First-principles data

pyrite-type nickel diselenide by DFT (r2SCAN) → cell volume (Z = 4) 219.7 Å³
LuSc3S4F4 (I4mm) by r²SCAN+SOC → cell volume (24 atoms) 339.6 Å³
monoclinic ordered NaBa<sub>0.5</sub>Sr<sub>0.5</sub>BO<sub>3</sub> (Cm, No. 8) by DFT (r2SCAN) → cell volume 308.3 Å³, number of atoms in the cell 24
WTa2VC3 (R3m) by DFT (PBEsol) → cell volume (hexagonal axes) 235.4 Å³, number of formula units Z 3
cubic GaInCs<sub>2</sub>Br<sub>6</sub> (Fm-3m, No. 225) by rev-vdW-DF2 → cell volume 1398 Å³, number of formula units Z 4
Cs2CaF4 (I4/mmm) by SevenNet-l3i5 (machine-learned potential) → cell volume 312.2 Å³, number of atoms in the cell 14, volume per atom 22.30 Å³
Co2BeSi (Fm-3m) by DFT (PBEsol) → cell volume (16 atoms) 149.3 Å³
hexagonal GaInZn<sub>2</sub>O<sub>5</sub> (P6<sub>3</sub>/mmc, No. 194) by SevenNet-l3i5 (machine-learned potential) → cell volume (18 atoms) 220.6 Å³, volume per atom 12.25 Å³
monoclinic Te<sub>4</sub>BiAs<sub>3</sub>Cl<sub>4</sub> (Cm, No. 8) by r²SCAN+D3(BJ) → cell volume 683.0 Å³, number of formula units Z 2
trigonal Al<sub>2</sub>InN<sub>3</sub> (P3m1, No. 156) by DFT (PBEsol) → cell volume (Z = 1) 72.40 Å³, volume per atom 12.07 Å³
CdPtNiPb (F-43m) by SevenNet-0 (machine-learned potential) → cell volume (16 atoms) 289.4 Å³
monoclinic Pb<sub>3</sub>Ru<sub>7</sub> (C2/m, No. 12) by DFT (PBEsol) → cell volume 321.8 Å³, number of atoms in the cell 20, volume per atom 16.09 Å³
Nb8N9 (I-4m2) by DFT (r2SCAN) → cell volume 362.8 Å³, number of atoms in the cell 34
hexagonal Co<sub>3</sub>Ge (P6<sub>3</sub>/mmc, No. 194) by DFT (r2SCAN) → cell volume (Z = 2) 90.08 Å³, volume per atom 11.26 Å³
monoclinic BiTlSI<sub>2</sub> (P2<sub>1</sub>/m, No. 11) by rev-vdW-DF2 → cell volume 361.7 Å³, number of atoms in the cell 10, volume per atom 36.17 Å³
hexagonal PbAgSc<sub>4</sub> (P-6m2, No. 187) by DFT (PBEsol) → cell volume 131.1 Å³, number of formula units Z 1, volume per atom 21.85 Å³
monoclinic C<sub>17</sub>H<sub>12</sub>I<sub>2</sub>N<sub>2</sub>O<sub>2</sub> (C2, No. 5) by r²SCAN+rVV10 → cell volume 1551 Å³, number of formula units Z 4
hexagonal Pt<sub>5</sub>Yb (P6/mmm, No. 191) by PET-OMat-S (machine-learned potential) → cell volume 109.4 Å³, number of formula units Z 1
rhombohedral thallium arsenic selenide (Tl<sub>3</sub>AsSe<sub>3</sub>) (R3m, No. 160) by r²SCAN+rVV10 → cell volume (hexagonal axes, Z = 3) 624.5 Å³, volume per atom 29.74 Å³
monoclinic Mo<sub>3</sub>WV<sub>6</sub> (P2<sub>1</sub>/m, No. 11) by DFT (r2SCAN) → cell volume 283.2 Å³, number of formula units Z 2
tetragonal ordered CaSn<sub>0.5</sub>Si<sub>0.5</sub>As<sub>2</sub> (I-4, No. 82) by hybrid DFT (HSE06) → cell volume 430.1 Å³, number of atoms in the cell 16, volume per atom 26.88 Å³
Ag2CuIn (I4/mmm) by PET-OMat-S (machine-learned potential) → cell volume 139.4 Å³, number of atoms in the cell 8
rhombohedral BiCu<sub>3</sub>La<sub>3</sub>Sb<sub>3</sub> (R3c, No. 161) by hybrid DFT (HSE06) → cell volume (hexagonal axes) 1466 Å³, number of atoms in the cell 60
monoclinic MoBiBO<sub>6</sub> (P2<sub>1</sub>, No. 4) by r²SCAN+rVV10 → cell volume 226.8 Å³, number of atoms in the cell 18